| Compound | Space group | Method | Result |
|---|---|---|---|
| MnCoGe | P-62m | r2SCAN+SOC | orbital moments (spins along c, Co) 0.038 μB; orbital moments (spins along a, Co) 0.047 μB |
| manganese(III) arsenate (MnAsO4) | Cmmm | r2SCAN+SOC | orbital moments (spins along [0.01 1 0], Mn) -0.021 μB |